* Ca8Y7Bi8GaSe32 (Cm): HSEsol total magnetic moment 0.00 μB/formula unit
* TlBiF4 (I4_1/amd): optB86b-vdW magnetic moment 0.00 μB per formula unit
* Cs2MgCoF6 (P4/mmm): DFT (r2SCAN) total spin moment 0.00 μB/formula unit
* RbCu2RhBr6 (P-31m): r²SCAN+rVV10 total spin moment 0.00 μB per formula unit
* TiTaCo6 (Amm2): DFT (r2SCAN) magnetic moment 0.00 μB per formula unit
* LaCoZr2N4 (Cmcm): DFT (r2SCAN) net magnetic moment per formula unit 0.00 μB
* LuZrPd2 (Pmmn): DFT (r2SCAN) net magnetic moment per formula unit 0.00 μB
* L12 Mn3Ge (Pm-3m): PBEsol+SOC (remark: other calculations of this phase find no net moment) magnetic moment 7.13 μB/formula unit